r2SCANh predicts that Hf$_2$LuO$_8$Ta (space group P1) has a calculated E$_g$ (direct) of 5.33 eV, a calculated E$_g$ (with SOC) of 4.99 eV, a density of 10.47 g/cm³ and a decomposition energy ΔE$_d$ (compound minus competing phases) of 46 meV per atom. HSE gives LiBC2 (space group Cmcm) a calculated band gap E$_g$ of 0.35 eV. r²SCAN gives Ba2SrNbO5(OH) (space group Cm) a high-frequency dielectric constant ε$_∞$ (r2SCAN) of 3.82. r2SCAN+U+rVV10 gives CoMoBr6 (space group P1) (remark: the magnetic order is undecided) a largest atom-resolved magnetic moment of 2.64 Bohr magnetons, a μ_0M_s of 0.05 T and an E(lowest non-FM order) − E(FM) of -6 meV per magnetic atom. r2SCAN, from the optical spectrum predicts that Li3MgAu2In2 (space group P-4m2) has a plasma frequency of the conduction electrons of 7.19 eV. r²SCAN predicts that Hg$_2$O$_7$S$_2$ (space group Pm) has an E$_f$ of -1.01 eV per atom. GGA-PBEsol gives CuRhRuTa (space group P4mm) an E$_f$ of -0.28 eV per atom. r²SCAN predicts that Li$_3$Pd$_2$Pt (space group P$\bar{3}$m1) has a density of 8.69 g/cm³, a decomposition energy ΔE$_d$ (compound minus competing phases) of 7 meV per atom, a cohesive energy of 3.58 eV per atom and a DOS at E$_F$ of 0.30 per eV per atom. r2SCAN+rVV10 predicts that Li2Ca5Hf10N16 (space group R-3m) has a density of 9.29 g/cm³, a decomposition energy ΔE$_d$ (compound minus competing phases) of -1 meV per atom, a cohesive energy of 6.64 eV per atom and a DOS at E$_F$ of 0.13 per eV per atom. GGA-PBEsol gives NiCu2Al3 (space group P4/mmm) a unit cell dimension a of 2.956 Å, a lattice parameter c of 8.558 Å, a density of 5.922 g/cm³ and a mean distance to the closest neighbouring atom of 2.517 Å. r²SCAN gives rock salt lanthanum arsenide (space group Fm$\bar{3}$m) a density of 5.96 g/cm³ and a cohesive energy of 5.24 eV per atom. Experimentally, LaAs (Fm-3m) has a cohesive energy of 1039 kJ/mol, or 5.384 eV per atom (heats of formation). HSE predicts that Al3BN2P2 (space group P-4m2) (+2.4% uniaxial strain along [001], other dimensions held) has a calculated minimum direct band gap of 1.134 eV. GGA-PBE gives B2 HfRu (space group Pm$\bar{3}$m) a N(E) within ~0.2 eV of E$_F$ of 0.230 states/eV per atom and an average v$_F$ of 6.893 10⁵ m/s. r²SCAN predicts that BiC$_2$PbTi$_4$ (space group P$\bar{6}$m2) has an E$_f$ of -0.64 eV per atom. r²SCAN gives CaF$_5$U (space group P4/mmm) an E$_f$ of -4.06 eV per atom. r²SCAN predicts that B19 MoPt has a density of 15.98 g/cm³, a cohesive energy of 6.00 eV per atom and a DOS at E$_F$ of 0.69 per eV per atom. Measurements on MoPt (phase not stated) find a density of 15.7 g/cm³ (approximate). GGA-PBEsol gives CaH$_6$TcZr (space group F$\bar{4}$3m) an average volume per atom of 8.9 Å³ per atom. r²SCAN gives As$_2$Cu$_2$KSm (space group P$\bar{3}$m1) (remark: 4f moments left out) a net magnetization of 0.00 μB/atom. r2SCAN+rVV10 gives CrS$_4$SiSr (space group I$\bar{4}$) a largest atom-resolved magnetic moment of 3.32 Bohr magnetons, a μ_0M_s of 0.00 T and an E(lowest non-FM order) − E(FM) of -3 meV per magnetic atom. PET-MAD, harmonic (on a structure that the potential relaxed and DFT didn't) gives Cl$_6$O$_4$S$_3$ (space group C2) a frequency of the softest zone-centre optic mode with a machine-learning interatomic potential (negative when imaginary) of 41 1/cm, a ML-potential frequency of the top Gamma-point phonon excluding the LO shift of 1106 1/cm, a lowest phonon frequency at cell-doubling wavevectors from a machine-learning potential (negative if imaginary) of 21 1/cm, a largest imaginary phonon frequency from a machine-learning potential (given as negative, 0 if none) of 0 1/cm, an upper limit of the phonon spectrum predicted by an ML potential of 1119 1/cm and an average phonon frequency from a machine-learning interatomic potential of 319 1/cm. AM05 predicts that Ag$_3$Sn (space group Pm$\bar{3}$m) has a N(E) within ~0.2 eV of E$_F$ of 0.316 states/eV per atom and an average v$_F$ of 11.33 10⁵ m/s. r2SCAN+D4 predicts that CdI (space group P-3m1) has a density of 5.24 g/cm³ and a decomposition energy ΔE$_d$ (compound minus competing phases) of 41 meV per atom. r²SCAN predicts that In$_4$Lu$_3$RhRu (space group P$\bar{6}$) has an E$_f$ of -0.62 eV per atom. r²SCAN predicts that AgCuSn (space group R3m) has an average volume per atom of 18.3 Å³ per atom.